## BaCaRhSr2 in No. 123
DFT (r2SCAN) results
net moment: 1.15 μB/formula unit

## Br6IrRb3 in No. 14
r²SCAN+rVV10 results
net moment: 0.00 μB/formula unit

## P3RuSi3 in No. 8
DFT (r2SCAN) results
net moment: 0.00 μB/formula unit

## Bi2GeTe4 in No. 160
r²SCAN+rVV10 results
net moment: 0.00 μB/formula unit

## C2Cr3Ga2V in No. 156
DFT (r2SCAN) results
net moment: 0.00 μB/formula unit

## Fe3Mn3Ni2Zr4 in No. 187
DFT (r2SCAN) results
net moment: 13.61 μB/formula unit

## AlBaCsF6 in No. 216
DFT (r2SCAN) results
net moment: 0.00 μB/formula unit

## beta-triuranium octoxide
hybrid DFT (HSE06) results
remark: other calculations of this phase find no net moment
net moment: 2.00 μB/formula unit

## Ti6Ga2P in P-62m
DFT (r2SCAN) results
net moment: 0.00 μB/formula unit

## CrO6Sr2Ta in No. 225
r²SCAN+U results
net moment: 0.00 μB/formula unit

## N2SeTi3 in No. 187
DFT (r2SCAN) results
net moment: 0.00 μB/formula unit

## AlLiMg14O16 in No. 47
DFT (r2SCAN) results
net moment: 0.00 μB/formula unit

## As4CsNaPd4 in No. 26
DFT (r2SCAN) results
net moment: 0.00 μB/formula unit

## AgTe2Tm in No. 164
r²SCAN+rVV10 results
remark: 4f moments left out
net moment: 0.00 μB/formula unit

## Cl9Cr2K3Na in No. 164
r²SCAN+U+rVV10 results
net moment: 7.00 μB/formula unit

## WVO4 in Cmmm
DFT-PBEsol results
net moment: 2.06 μB/formula unit